{"formula": "NaCl-type strontium sulphide", "case": "+2.4% axial strain in the [111] direction", "xc": "DFT (PBEsol)", "wavenumber of the lowest-lying optical phonon at the Brillouin zone centre (negative if imaginary) [cm^-1]": 179.7, "lattice thermal conductivity at 300 K, averaged over x, y and z [W m⁻¹ K⁻¹]": 11.27, "κ_L (⊥ c, 300 K) [W m⁻¹ K⁻¹]": 11.30, "κ_L,c(300 K) [W m⁻¹ K⁻¹]": 11.21, "isotropic average of the lattice thermal conductivity tensor at 300 K in the absence of isotopic disorder [W m⁻¹ K⁻¹]": 11.36}
{"formula": "Ti2HfCN2", "sg": "I4/mmm", "xc": "MACE-MPA-0 (machine-learned potential)", "wavenumber of the lowest-lying optical phonon at the Brillouin zone centre (negative if imaginary) [cm^-1]": 167.8}
{"formula": "Pd3Cu3Sn2", "sg": "P-6m2", "xc": "r2SCAN meta-GGA", "wavenumber of the lowest-lying optical phonon at the Brillouin zone centre (negative if imaginary) [cm^-1]": 56.53}
{"formula": "ordered Ga0.75Al0.25As", "sg": "P-4m2", "xc": "r2SCAN+D3(BJ)", "wavenumber of the lowest-lying optical phonon at the Brillouin zone centre (negative if imaginary) [cm^-1]": 71.47}
{"formula": "InGaN2", "sg": "P-4m2", "xc": "DFT (PBEsol)", "wavenumber of the lowest-lying optical phonon at the Brillouin zone centre (negative if imaginary) [cm^-1]": 91.10, "lattice thermal conductivity at 300 K, averaged over x, y and z [W m⁻¹ K⁻¹]": 66.01, "κ_L (⊥ c, 300 K) [W m⁻¹ K⁻¹]": 74.56, "κ_L,c(300 K) [W m⁻¹ K⁻¹]": 48.91, "isotropic average of the lattice thermal conductivity tensor at 300 K in the absence of isotopic disorder [W m⁻¹ K⁻¹]": 69.74}
{"formula": "tetragonal barium peroxide", "sg": "I4/mmm", "case": "(001)-plane biaxial strain: +2.4%", "xc": "DFT (PBEsol)", "wavenumber of the lowest-lying optical phonon at the Brillouin zone centre (negative if imaginary) [cm^-1]": 99.00}
{"formula": "B2PSb", "sg": "R3m", "case": "(0001)-plane biaxial strain: +1%", "xc": "MACE-MPA-0+D3(BJ) (machine-learned potential)", "wavenumber of the lowest-lying optical phonon at the Brillouin zone centre (negative if imaginary) [cm^-1]": 123.9}
{"formula": "Hg3SSe2", "sg": "I-4m2", "xc": "DFT (PBE)", "wavenumber of the lowest-lying optical phonon at the Brillouin zone centre (negative if imaginary) [cm^-1]": 20.83}
{"formula": "SnS", "sg": "P42/mmc", "xc": "DFT (PBEsol)", "wavenumber of the lowest-lying optical phonon at the Brillouin zone centre (negative if imaginary) [cm^-1]": -66.12}
{"formula": "HfSSe", "sg": "P3m1", "case": "(0001)-plane biaxial strain: +1.5%", "xc": "DFT-LDA", "wavenumber of the lowest-lying optical phonon at the Brillouin zone centre (negative if imaginary) [cm^-1]": 108.4}
{"formula": "zinc blende aluminum antimonide", "case": "+0.8% axial strain in the [110] direction", "xc": "DFT (PBE)", "wavenumber of the lowest-lying optical phonon at the Brillouin zone centre (negative if imaginary) [cm^-1]": 302.7}
{"formula": "γ-TiCu", "sg": "P4/nmm", "case": "at 1.5 GPa", "xc": "DFT (PBE)", "wavenumber of the lowest-lying optical phonon at the Brillouin zone centre (negative if imaginary) [cm^-1]": 175.9}